Computed values

ZrMoBN (Cmcm) was studied in r2SCAN, where its cell volume V equals 179.0 Å³ and its number of atoms in the cell equals 16.